{"formula": "Ba4Fe3Se10", "sg": "P21/c", "case": "(010) surface, ending in Se over half a plane of Fe, Se, Se, Ba, Ba and FeSe2", "xc": "r2SCAN+rVV10", "local magnetic moment of the topmost Fe atoms [μ_B]": 3.33}
{"formula": "Sc4TeSe", "sg": "P21/m", "case": "(10-1) surface, ending in Te over Sc", "xc": "r²SCAN", "local magnetic moment of the topmost Sc atoms [μ_B]": 0.33}
{"formula": "rhombohedral In3CrF6", "sg": "R-3, rhombohedral", "case": "(01-12) surface, terminated by In over F", "xc": "r2SCAN+U", "local magnetic moment of the topmost Cr atoms [μ_B]": 2.39}
{"formula": "Fe2As", "sg": "P4/nmm", "case": "(101) surface, ending in Fe over Fe and As", "xc": "r²SCAN", "local magnetic moment of the topmost Fe atoms [μ_B]": 2.44}
{"formula": "monoclinic CuZnF4", "sg": "C2/c, monoclinic", "case": "(1 0 1) surface, terminated by 2 F over CuZn", "xc": "r²SCAN", "local magnetic moment of the topmost Cu atoms [μ_B]": 0.76}
{"formula": "triclinic CuAuF5", "sg": "P-1, triclinic", "case": "(0 1 1) surface, terminated by F over F and CuAuF", "xc": "r²SCAN", "local magnetic moment of the topmost Cu atoms [μ_B]": 0.73}
{"formula": "Sr3Cu2Fe2O5Se2", "sg": "I4/mmm", "case": "(001) surface, ending in half a plane of Cu over Se", "xc": "r²SCAN", "local magnetic moment of the topmost Fe atoms [μ_B]": 3.58}
{"formula": "rhombohedral GaCr(BO3)2", "sg": "R-3, rhombohedral", "case": "(11-20) surface, terminated by O over 2 O", "xc": "r2SCAN+U", "local magnetic moment of the topmost Cr atoms [μ_B]": 2.34}
{"formula": "Ruddlesden-Popper K3Cu2F7", "case": "(1 0 1) surface, terminated by half a layer of K over F, K and F", "xc": "r²SCAN", "local magnetic moment of the topmost Cu atoms [μ_B]": 0.70}
{"formula": "monoclinic AgNi(CO3)2", "sg": "C2/c, monoclinic", "case": "(1 1 -1) surface, terminated by O over O and Ag", "xc": "r2SCAN+U", "local magnetic moment of the topmost Ag atoms [μ_B]": 0.22, "local magnetic moment of the topmost Ni atoms [μ_B]": 1.69}
{"formula": "double perovskite Ca2CrSbO6", "case": "(1 0 -1) surface, terminated by 2 O over O", "xc": "r2SCAN+U", "local magnetic moment of the topmost Cr atoms [μ_B]": 2.21}
{"formula": "cubic Laves phase HfCr2", "case": "(1 1 1) surface, terminated by half a layer of Cr over Hf", "xc": "r²SCAN", "local magnetic moment of the topmost Cr atoms [μ_B]": 3.58}
{"formula": "double perovskite Nd2CoMnO6", "case": "(1 1 1) surface, terminated by O over 3 O", "xc": "r2SCAN+U", "remark": "4f moments left out", "local magnetic moment of the topmost Co atoms [μ_B]": 2.46, "local magnetic moment of the topmost Mn atoms [μ_B]": 2.67}
{"formula": "rhombohedral Ba2Cu2IrO6", "sg": "R-3m, rhombohedral", "case": "(01-12) surface, terminated by BaO over Cu", "xc": "r²SCAN", "local magnetic moment of the topmost Ir atoms [μ_B]": 0.64}
{"formula": "rhombohedral Y6RuO12", "sg": "R-3, rhombohedral", "case": "(21-34) surface, terminated by 2 O over Y2O", "xc": "r²SCAN", "local magnetic moment of the topmost Ru atoms [μ_B]": 0.70}